DFT results

KAlTe2 (I4/mcm) / r2SCAN / density ρ: 4.07 g/cm3 / atomisation energy per atom: 3.21 eV atom⁻¹
amorphous Si74Te26 oxide / r2SCAN+rVV10 (remark: a learned potential made the glass) / density ρ: 3.27 g/cm3
LiNdSn2 (Cmcm) / r2SCAN / density ρ: 6.64 g/cm3
YAt3 (Cmcm) / r2SCAN+D3(BJ) / density ρ: 7.457 g/cm3 / mean nearest-neighbour distance: 3.190 Å / a-axis length: 4.226 Å / unit-cell parameter b: 14.52 Å / c-axis lattice parameter: 10.44 Å / avg. NN distance at the Y site (8 neighbors): 3.318 Å
BeGeN2 (P-4m2) / r2SCAN / density ρ: 4.95 g/cm3 / atomisation energy per atom: 5.08 eV atom⁻¹
Hf3NiPt2 (Cmcm) / r2SCAN / density ρ: 15.27 g/cm3 / E_compound − E_competing phases: 14 meV atom⁻¹ / atomisation energy per atom: 6.82 eV atom⁻¹ / density of states at the Fermi energy: 0.47 per eV per atom
Na2Nb3O6 (P6_3/mcm) / SCAN / density ρ: 5.36 g/cm3 / density of states at the Fermi energy: 0.18 per eV per atom
a-Fe-B-Co-Ti (25 at.% B, 24 at.% Co and 12 at.% Ti, balance Fe) / r2SCAN (remark: a learned potential made the glass) / density ρ: 7.075 g/cm3 / average coordination number Z: 12.095 / mean bond length: 2.461 Å / formation energy per atom (E_form): -0.097 eV atom⁻¹